Computed values

PrGa3(BO3)4 in R32 was studied in r²SCAN (remark: 4f levels left out), where its energy above hull (E_hull) equals 7 meV per atom and its volumetric mass density equals 4.93 g/cm3.

C22H24N4O8 in P-1 was studied in r²SCAN+rVV10, where its energy above hull (E_hull) equals 158 meV per atom, its cohesive energy equals 4.98 eV/atom and its volumetric mass density equals 1.54 g/cm3.

CdInCrO4 in Imma was studied in r²SCAN+U, where its energy above hull (E_hull) equals 30 meV per atom and its volumetric mass density equals 6.44 g/cm3.

Within r²SCAN, KTlOsF6 in C2 is found to have an energy above hull (E_hull) of 63 meV per atom, a cohesive energy of 4.02 eV/atom, a volumetric mass density of 5.11 g/cm3 and a formation energy per atom including spin-orbit coupling of -2.190 eV/atom.

Within r²SCAN, Li3TbY2Se6 in C2/m (remark: 4f levels left out) is found to have an energy above hull (E_hull) of 0.0 meV per atom and a volumetric mass density of 4.95 g/cm3.

C16H15N3O3S in P-1 was studied in r²SCAN+rVV10, where its energy above hull (E_hull) equals 281 meV per atom, its cohesive energy equals 4.96 eV/atom and its volumetric mass density equals 1.55 g/cm3.

Within r²SCAN+rVV10, PrTbYb2S6 in P2_1/m (remark: Two compounds that might be among its lowest competing phases, Pr4Yb11S22 (structure by analogy, space group C2/m, with 37 atoms in its primitive cell) and Tb4Yb11S22 (structure by analogy, space group C2/m, with 37 atoms in its primitive cell), went uncalculated, so the energy above the hull may be too low) is found to have an energy above hull (E_hull) of 27 meV per atom.

Mn(BH4)2 in I41/acd was studied in r²SCAN, where its energy above hull (E_hull) equals 0.0 meV per atom, its cohesive energy equals 3.24 eV/atom and its volumetric mass density equals 1.57 g/cm3.

AuAlTe2 in Pccm was studied in r²SCAN+rVV10, where its energy above hull (E_hull) equals 32 meV per atom, its cohesive energy equals 3.46 eV/atom, its volumetric mass density equals 6.42 g/cm3 and its formation energy per atom including spin-orbit coupling equals -0.295 eV/atom.

C6H4N3Cl in P-1 was studied in r²SCAN+rVV10, where its energy above hull (E_hull) equals 349 meV per atom, its cohesive energy equals 5.05 eV/atom and its volumetric mass density equals 1.78 g/cm3.

PaTiO4 in P2/c was studied in r²SCAN, where its energy above hull (E_hull) equals 0.0 meV per atom, its cohesive energy equals 7.34 eV/atom, its volumetric mass density equals 7.93 g/cm3 and its formation energy per atom including spin-orbit coupling equals -3.618 eV/atom.

PbScO2F in P4mm was studied in r²SCAN, where its energy above hull (E_hull) equals 29 meV per atom, its cohesive energy equals 5.60 eV/atom, its volumetric mass density equals 6.90 g/cm3 and its formation energy per atom including spin-orbit coupling equals -2.865 eV/atom.